When WMoN2 [P6_3/mmc, hexagonal] is calculated with DFT (r2SCAN), the unit cell volume (8 atoms) is 80.30 Å³.